Computed values

formula; space group; functional; result
thorium oxytelluride; P4/nmm, #129; rVV10; "cell volume 135.9 Å³; number of atoms in the cell 6"
C4TaZr3; Cmmm, #65; PET-OMAD-S (machine-learned potential); "cell volume 194.9 Å³; number of formula units Z 2"
NbNi2Zn; Pmmn, #59; DFT (r2SCAN); cell volume (8 atoms) 103.3 Å³
AsBrO4Te; Pnma, #62; r2SCAN+rVV10; "cell volume 484.1 Å³; number of atoms in the cell 28; volume per atom 17.29 Å³"
BiGa5Ge2; C2/m, #12; DFT (r2SCAN); "cell volume 4136 Å³; number of atoms in the cell 160; volume per atom 25.85 Å³"
AgBiO2; P4mm, #99; DFT (PBEsol); "cell volume (Z = 1) 59.70 Å³; volume per atom 14.92 Å³"
CeOSbTa; P4/nmm, #129; TM; "cell volume 156.5 Å³; number of formula units Z 2; volume per atom 19.57 Å³"
CdGeK2SSe3; P2, #3; DFT (PBEsol); cell volume (16 atoms) 418.4 Å³
N2SbSe2; C2/m, #12; PBEsol+D3(BJ); "cell volume (Z = 2) 235.8 Å³; volume per atom 23.58 Å³"
MnFe2PdNi2; Pmmm; PET-OMat-S (machine-learned potential); cell volume (Z = 1) 69.66 Å³
Ga2Se2Te; R-3m, #166; DFT-LDA; cell volume (hexagonal axes, 15 atoms) 336.3 Å³
SnSi2CGe2; P3m1; WC; "cell volume (12 atoms) 237.5 Å³; volume per atom 19.79 Å³"